DFT results

CoHf₂Si₂ in C2/m, monoclinic, Ge_Si defect (next to 3 Co, 5 Hf and 1 Si), 1 out of 12 by SG4 => density of states within about 0.4 eV of the Fermi level 0.596 states/eV per atom
Al₅ZrSc₂ in I4/mmm, tetragonal, Zrᵢ⁰ defect, simulation box of 32 atoms by r2SCAN+SOC => density of states within about 0.4 eV of the Fermi level 0.534 states/eV per atom
MoW₃Se₄Te₄ in Pm, monoclinic, (001) in-plane biaxial strain of +3% by rev-vdW-DF2 => density of states within about 0.4 eV of the Fermi level 0.347 states/eV per atom, energy relative to the unstrained cell 21.61 meV/atom, mean in-plane stress, positive in tension 4.528 GPa
Hf3S5Te in P3m1, I substituting for S (site 3 of 5), 1 in 20 by DFT (LDA) => density of states within about 0.4 eV of the Fermi level 0.278 states/eV per atom
CoMo₅Fe in Amm2, orthorhombic by DFT (r2SCAN) => density of states within about 0.4 eV of the Fermi level 0.740 states/eV per atom, spin polarisation near the Fermi level 9.02 %, largest spin moment on one atom 2.873 μB
ZrTa2Al4 in I4/mmm, neutral Ta vacancy, 28-atom cell by OFR2 => density of states within about 0.4 eV of the Fermi level 0.507 states/eV per atom
Pt5GaP in P4/mmm, neutral Ga vacancy, 28-atom cell by DFT-PBEsol => density of states within about 0.4 eV of the Fermi level 0.423 states/eV per atom
MgY3Ga2 in P4/mmm by hybrid DFT (HSE06) => density of states within about 0.4 eV of the Fermi level 0.485 states/eV per atom